Calculated properties

Within r2SCAN+rVV10, monoclinic Ba₅Sb₈S₁₇ [C2/c] is found to have a mean Bader charge on barium atoms of 1.51 e, a mean Bader charge on antimony atoms of 1.24 e and a mean Bader charge on sulfur atoms of -1.02 e. Within HSE, trigonal BiScIrO₆ [P-31c] is found to have a calculated smallest direct gap of 0.65 eV. D022 VNi₃ [I4/mmm] (-0.8% [001] uniaxial strain) was studied in GGA-PBEsol, where its lowest q = 0 optical phonon frequency ν_opt (minus sign if imaginary) equals 216.4 cm-1. Within r2SCAN with HSE06 band edges, a V(Sb) center in half-Heusler TiCoSb [F-43m] (in the growth regime where the defect forms most readily) is found to have a ΔEf(q = +1) with the Fermi energy at the VBM of 4.00 eV. monoclinic Ca₃Y₃AsP₂S₃ [Cm] was studied in GGA-PBEsol (remark: doubtful: the gap is so narrow that the bands may be inverted), where its direction-averaged hole mass mh (harmonic mean) equals 0.387 m0. Within HSE06 + spin-orbit coupling, n-type carriers in monoclinic Pd(NO₃)₂ [P2₁/c] (remark: The electrons are so heavy that they may hop rather than move in bands, which the calculation assumes) is found to have a Seebeck coefficient (1e+18 cm⁻³ doping, 600 K) of -844 μV/K, a Seebeck coefficient (1e+19 cm⁻³ doping, 600 K) of -645 μV/K, a Seebeck coefficient (1e+20 cm⁻³ doping, 600 K) of -446 μV/K and a Seebeck coefficient (1e+21 cm⁻³ doping, 600 K) of -246 μV/K. cubic GdB₆ [Pm-3m] was studied in r²SCAN, where its real part of the dielectric function at 633 nm equals -0.39 and its imaginary permittivity ε″ at 633 nm equals 2.4. Within GGA-PBEsol, hexagonal BaAuSn [P-6m2] (remark: doubtful: it relaxed to a cell whose proportions differ from the given one's by over 8%; without LO-TO splitting) is found to have a maximum zone-center phonon frequency (no LO-TO splitting) of 136 cm-1. trigonal Gd₂SnI₂ [P-3m1] was studied in r2SCAN+rVV10, where its net magnetization equals 0.00 μB/atom. Within GGA-PBEsol, Nb4CP3 [P63/mmc] is found to have a density of 6.87 g/cm^3, a formation energy with respect to competing phases of 27 meV per atom and a DOS at the Fermi level of 0.29 per eV per atom. Within r²SCAN, monoclinic Ba₂Y(BO₃)₂Cl [P2₁/m] is found to have a hole effective mass along the b axis of 2.1 m0, a mh* at 21° from [10−1] of 2.9 m0 and a mh* at 10° from [101] of 14 m0. Within r2SCAN+rVV10, cubic Ba₂ScHfSe₆ [Fm-3m] is found to have an unscreened free-carrier plasma energy ħω_p of 2.30 eV, a lowest-energy plasmon of 0.90 eV, a width of the transparency window above the plasmon of 0.64 eV, a solar absorptivity of the opaque material of 71 %, a visible light transmittance of a 10 nm film of 56 % and an average imaginary part of the interband relative permittivity (800–2500 nm) of 0.91.